Computed values

## SnIn<sub>2</sub>PdSr in I4mm, no. 107
r²SCAN results
D(E<sub>F</sub>) with spin-orbit interaction: 0.36 per eV per atom